First-principles data

## rhombohedral GaB3SbN3 (R3m)
PET-OMat-S (machine-learned potential) results
unit cell volume (hexagonal axes): 370.9 Å³
number of atoms in the cell: 24

## orthorhombic Fe3Rh4Zn (Pmmm)
r2SCAN results
unit cell volume (Z = 1): 107.1 Å³

## orthorhombic Ti3Nb2C2N3 (Imm2)
PBEsol results
unit cell volume (20 atoms): 200.8 Å³
volume per atom: 10.04 Å³

## Nb2In7C (R-3m)
r2SCAN results
cell volume (hexagonal axes, Z = 3): 669.0 Å³

## HfNi4P2 (P42/mnm)
r2SCAN results
unit cell volume: 166.7 Å³
number of formula units Z: 2
volume per atom: 11.91 Å³

## trigonal Mg3Ge2Te6 (P-31c)
HSE06 results
cell volume V: 658.9 Å³
number of atoms in the cell: 22

## rutile hafnia
optB88-vdW results
conventional cell volume: 74.79 Å³
number of formula units Z: 2
volume per atom: 12.46 Å³

## tetragonal MnRh2Al3 (P4/mmm)
r2SCAN results
remark: doubtful
cell volume V: 80.13 Å³
number of formula units Z: 1

## monoclinic Tl3CuZn2F9 (C2/m)
r2SCAN results
volume of the unit cell (Z = 2): 422.4 Å³

## monoclinic Pd7PtB4 (Cm)
MACE-MPA-0 (machine-learned potential) results
unit cell volume (Z = 2): 315.3 Å³

## orthorhombic HfZrTiIr (Imm2)
r2SCAN results
unit cell volume (Z = 2): 147.4 Å³
volume per atom: 18.42 Å³

## orthorhombic Co4PtFe (Pmm2)
PBEsol results
unit cell volume (Z = 1): 68.69 Å³
volume per atom: 11.45 Å³

## cubic ordered Hf0.25Ti0.75C (Pm-3m)
PET-OMat-S (machine-learned potential) results
unit-cell volume (8 atoms): 86.98 Å³
volume per atom: 10.87 Å³

## triclinic YMg2O2(PO4) (P-1)
r2SCAN+rVV10 results
conventional cell volume: 881.6 Å³
number of atoms in the cell: 80

## trigonal K3As5O9 (P31m)
r2SCAN results
unit cell volume: 336.8 Å³
number of atoms in the cell: 17
volume per atom: 19.81 Å³

## CuMn2BiSe4 (Cm)
PBEsol results
unit-cell volume (Z = 2): 382.2 Å³